Computed values

1. MnIr2Al4 (R-3m): r²SCAN ρ_calc 8.71 g/cm3, formation energy with respect to competing phases -63 meV/atom, E_coh 5.40 eV atom⁻¹, density of states at the Fermi level 0.26 per eV per atom
2. Ti3O (P-31c): r²SCAN root mean square atomic displacement (Ti, ∥ c, 298 K) 0.061 angstrom, square root of the mean-square displacement (MSD) of Ti along an axis normal to c at 298 K 0.065 angstrom, root mean square atomic displacement (O, ∥ c, 298 K) 0.064 angstrom, square root of the mean-square displacement (MSD) of O along an axis normal to c at 298 K 0.069 angstrom
3. Ca4SrO5 (C2/m), nitrogen at the oxygen position, on the 2c site with fractional coordinates (0, 0, 0.5): r2SCAN with HSE06 band edges free-to-bound emission linewidth at room temperature (electron capture in charge state 0) 0.58 eV
4. CoCr3P4O16 (Pm): r2SCAN+U electron effective mass along a 10 m₀
5. PtMg2SrSi (I4mm), (100) surface plane, 4.4 Å thick layer: SCAN+rVV10 (remark: doubtful) electronic DOS in a window of about ±0.2 eV centered on the Fermi energy 0.404 states/eV per atom
6. zinc-blende InAs (F-43m), Ba on In's site: r2SCAN+rVV10 with HSE06 band edges (remark: further charges may be stable) (0/+1) CTL above the VBM 0.25 eV, (0/+1) CTL below the CBM 0.18 eV
7. KY(BH4)4 (Cmcm), holes: r2SCAN+SOC maximum S²σ/τ at room temperature 8.1 ×10¹⁰ W/(m K² s)
8. Cd2MgTe3 (Cc): HSE 300 K lattice thermal conductivity (LTC) along a from the Peierls–Boltzmann equation using HSE06 4.81 W/mK, κ_lat along the b axis at room temperature from the phonon Boltzmann equation in HSE06 4.39 W/mK, BTE-predicted c-direction phonon thermal conductivity κph at room temperature in HSE06 4.83 W/mK, phonon MFP at 50% of cumulative κL at room temperature from the HSE06 Boltzmann transport equation 214.5 nm, Tr(κL)/3 of the isotope-pure crystal at room temperature from the phonon Boltzmann equation with HSE06 4.70 W/mK, fraction of the scattering of heat-carrying phonons arising from four-phonon (4ph) processes in an HSE06 Boltzmann transport calculation at room temperature 19.0 %